r2SCAN+D4 run on Hg3Sb2F12 (P-1, no. 2) finished: volume of the unit cell = 317.0 Å³, number of formula units Z = 1
r2SCAN+rVV10 run on NaAgPdBr6 (R3) finished: volume of the unit cell (hexagonal axes, Z = 3) = 712.0 Å³
HSEsol run on BaCuAg (Amm2, no. 38) finished: unit cell volume = 160.9 Å³, number of atoms in the cell = 6, volume per atom = 26.82 Å³
DFT-PBEsol run on Fe2Ni (P-3m1, no. 164) finished: conventional cell volume (Z = 1) = 33.02 Å³
PET-OMat-S (machine-learned potential) run on Hf6Si2P (P-62m, no. 189) finished: unit cell volume (Z = 1) = 167.3 Å³
r2SCAN+U run on Ba7Mn4O15 (P2_1/c, no. 14) finished: volume of the unit cell = 770.1 Å³, number of formula units Z = 2
DFT-r2SCAN run on Sc4NiPt6Ga6 (Im-3m, no. 229) finished: cell volume V (Z = 2) = 547.4 Å³, volume per atom = 16.10 Å³
LAK run on NbRh2Pt (P4/mmm, no. 123) finished: unit cell volume = 61.77 Å³, number of atoms in the cell = 4
r2SCAN+rVV10 run on Na3AcBi2Te6 (C2/m, no. 12) finished: volume of the unit cell (24 atoms) = 807.8 Å³
DFT-PBEsol run on anatase TiO2 finished: unit cell volume = 136.2 Å³, number of atoms in the cell = 12
MACE-MPA-0 (machine-learned potential) run on YNb2Al4 (I4/mmm, no. 139) finished: unit cell volume = 260.6 Å³, number of formula units Z = 2
DFT-r2SCAN run on TlHfS2Cl (P2_1/m, no. 11) finished: volume of the conventional unit cell (Z = 2) = 266.5 Å³